Calculated properties

Mg2SiS4 (I-4) by r²SCAN → cell volume 311.6 Å³, number of formula units Z 2, volume per atom 22.26 Å³